Computed values

## Ac₃PtO₆ (actinium platinum oxide) [P2/m, monoclinic]
r2SCAN results
⟨q_Bader⟩(Pt): 1.04 e
⟨q_Bader⟩(Ac): 2.25 e
⟨q_Bader⟩(O): -1.30 e

## Y₆BiP₂S₃ [C2/m, monoclinic]
r2SCAN results
⟨q_Bader⟩(Y): 1.77 e
⟨q_Bader⟩(Bi): -1.67 e
⟨q_Bader⟩(P): -2.06 e
⟨q_Bader⟩(S): -1.62 e

## CaNi₄B₄ (calcium nickel boride) [P4₂/n, tetragonal]
r2SCAN results
⟨q_Bader⟩(Ca): 1.41 e
⟨q_Bader⟩(Ni): -0.02 e
⟨q_Bader⟩(B): -0.33 e

## intermetallic BaSr₁₂ [I4/m, tetragonal]
r2SCAN results
⟨q_Bader⟩(Ba): 0.44 e
⟨q_Bader⟩(Sr): -0.04 e

## TlCaPS4 [P21/m]
r2SCAN+rVV10 results
⟨q_Bader⟩(Tl): 0.69 e
⟨q_Bader⟩(Ca): 1.55 e
⟨q_Bader⟩(P): 1.58 e
⟨q_Bader⟩(S): -0.96 e

## intermetallic Sr₃Rh₂Ga₉ [Immm, orthorhombic]
r2SCAN results
⟨q_Bader⟩(Sr): 1.34 e
⟨q_Bader⟩(Rh): -0.95 e
⟨q_Bader⟩(Ga): -0.24 e

## intermetallic AuIn₂ [C2/m, monoclinic]
r2SCAN results
⟨q_Bader⟩(Au): -0.97 e
⟨q_Bader⟩(In): 0.48 e

## Mg2Ir5Si3 [Cmc21]
r2SCAN results
⟨q_Bader⟩(Mg): 1.65 e
⟨q_Bader⟩(Ir): -1.43 e
⟨q_Bader⟩(Si): 1.28 e

## lead diselenide (PbSe₂) [I4/mcm, tetragonal]
r2SCAN+rVV10 results
⟨q_Bader⟩(Pb): 0.97 e
⟨q_Bader⟩(Se): -0.49 e

## Sr3BN3 [P4/mmm]
r2SCAN results
⟨q_Bader⟩(Sr): 1.44 e
⟨q_Bader⟩(B): 2.06 e
⟨q_Bader⟩(N): -2.13 e

## LiLa2InS5 [Cmc21]
r2SCAN results
⟨q_Bader⟩(Li): 0.90 e
⟨q_Bader⟩(La): 1.95 e
⟨q_Bader⟩(In): 1.35 e
⟨q_Bader⟩(S): -1.23 e

## intermetallic Au₃Zn₄ [Immm, orthorhombic]
r2SCAN results
⟨q_Bader⟩(Au): -0.69 e
⟨q_Bader⟩(Zn): 0.51 e

## ScPtSi (scandium platinum silicide) [Pnma, orthorhombic]
r2SCAN results
⟨q_Bader⟩(Sc): 1.66 e
⟨q_Bader⟩(Pt): -2.01 e
⟨q_Bader⟩(Si): 0.35 e

## TiNbPt14 [P4/mmm]
r2SCAN results
⟨q_Bader⟩(Ti): 1.71 e
⟨q_Bader⟩(Nb): 1.76 e
⟨q_Bader⟩(Pt): -0.25 e

## Ti₆BBi₂ [P6̄2m, hexagonal]
r2SCAN results
⟨q_Bader⟩(Ti): 0.92 e
⟨q_Bader⟩(B): -2.26 e
⟨q_Bader⟩(Bi): -1.62 e

## intermetallic ZrPt₆Zn [P4/mmm, tetragonal]
r2SCAN results
⟨q_Bader⟩(Zr): 1.96 e
⟨q_Bader⟩(Pt): -0.45 e
⟨q_Bader⟩(Zn): 0.77 e